compound, symmetry, system, method, remark, result, lab value
GaAl2Te3, C2/m, -, r2SCAN+D4, -, crystal density 4.45 g cm⁻³; decomposition energy (negative if stable) 0 meV/atom, -
C10H8N2O8, P21/c, -, r2SCAN+rVV10, -, elastic modulus c44 4.7 GPa; elastic modulus c55 11.5 GPa; elastic modulus c66 26.1 GPa; elastic modulus c15 -12.8 GPa; elastic modulus c25 -7.6 GPa; elastic modulus c35 -0.1 GPa, -
Pa2SCl8, C2/m, -, r2SCAN+rVV10, -, m_e* 15.00 m₀, -
LaNiGa6, P4/mmm, -, DFT-r2SCAN, -, imaginary dielectric function ε_2 (interband only) at 3 eV 24; imaginary dielectric function ε_2 (interband only) at 5 eV 8.1, -
CsCoF6, C2/m, -, r2SCAN+U, -, ⟨μ_spin(Co)⟩ including induced moments 2 μB, -
Ti10CuSb5, I422, -, DFT-r2SCAN, -, product of resistivity and electron mean free path along the least favourable axis 48.1 ×10⁻¹⁶ Ω m², -
AlN, -, Ni incorporated on the Al sublattice, r2SCAN with HSE06 band edges, -, luminescence band width at 300 K for capture of an electron by the defect with charge 0 0.57 eV, -
PbZnTe2, R3m, "two-dimensional crystal, 1L", HSE06+D3, -, cleavage energy 0.19 J/m2, -
Ga3AlPSb3, R3m, -, DFT-PBEsol, -, volume per atom 26.6 Å^3/atom, -
Fm-3m Ni(100) grown on Pnma CaTiO3(010), -, -, r2SCAN+rVV10, -, minimum interfacial distance 1.90 Å; interface dipole 0.822 eV, -
Ba2CdPuS5, Cmc21, -, r2SCAN+rVV10, -, absolute difference between majority- and minority-spin VBM energies 0.25 eV; fully spin-polarised energy range at the bottom of the conduction band 1.34 eV, -
tetragonal ErPO4, -, -, r2SCAN+D3, the highest polar mode's, zone-centre transverse optical phonon frequency 1070 cm⁻¹, -
PrBi2AuO4 (001), P4/mmm, -, band alignment in G0W0 (on r2SCAN's bands), 4f levels left out, "surface ionization energy (G0W0) 5.95 eV; surface EA (G0W0) 4.15 eV; conduction-band margin for H₂ generation at pH 7 from one-shot GW -0.12 eV; E(O2/H2O) − E_VBM (G0W0, pH 7) 0.69 eV; G₀W₀ minimum band-edge margin for overall water splitting at neutral pH on the lowest-energy surface -0.12 eV", -
B2 InTe, -, -, r2SCAN+rVV10, -, crystal density 7.17 g cm⁻³; decomposition energy (negative if stable) 322 meV/atom; crystal binding energy relative to isolated atoms 2.69 eV per atom; total DOS at the Fermi energy 0.58 per eV per atom, "InTe (tetragonal, I4/mcm): density = 6.29 g/cm³"
Ba2ZnGa3Ge4, P-4m2, -, DFT-r2SCAN, "metallic, and in good metals electrons carry most of the heat", bulk modulus divided by modulus of rigidity 1.82; longitudinal speed of sound 4.01 km s⁻¹; v_t 2.26 km s⁻¹; average sound velocity 2.51 km s⁻¹; Debye temp. 264 K; theoretical minimum κ_L 0.59 W/mK, -
Ba12IrAu6, R-3, -, DFT-r2SCAN, -, ΔH_f -0.56 eV per atom, -
TiCu6Al5, Cmmm, -, DFT-HSE06, -, volume per atom 13.5 Å^3/atom, -
AuSiAs, C2, hole-type charge carriers, HSE06 + spin-orbit coupling, -, (PF/τ)_max (300 K) 23 ×10¹⁰ W/(m K² s); (PF/τ)_max (600 K) 67 ×10¹⁰ W/(m K² s); (PF/τ)_max (900 K) 110 ×10¹⁰ W/(m K² s), -
Mo3W5Cr, Imm2, -, DFT-HSE06, -, theoretical electronic band gap 0.00 eV, -
V2Mo3Al, C2/m, -, DFT-r2SCAN, -, R(450 nm) 56 %; R(550 nm) 58 %; R(633 nm) 59 %; R(650 nm) 60 %, -
monoclinic PdSe2, -, conduction electrons, HSE06 + spin-orbit coupling, -, (PF/τ)_max (300 K) 20 ×10¹⁰ W/(m K² s); (PF/τ)_max (600 K) 53 ×10¹⁰ W/(m K² s); (PF/τ)_max (900 K) 88 ×10¹⁰ W/(m K² s), -
Ba3RhPt6B2, R-3m, -, DFT-r2SCAN, -, average Bader charge of Ba 1.23 e; average Bader charge of Rh -0.49 e; average Bader charge of Pt -0.63 e; average Bader charge of B 0.30 e, -
TaMn5, Cmmm, -, DFT-r2SCAN, doubtful, D(E) averaged from about 0.4 eV below to about 0.4 eV above E_F 0.660 states/eV per atom; spin polarisation of the electronic states near the Fermi level 77.78 %; maximum local spin moment 3.686 μB, -
MgPdO3, R3c, -, DFT-r2SCAN, without LO-TO splitting, ω_max(Γ) 614 cm⁻¹, -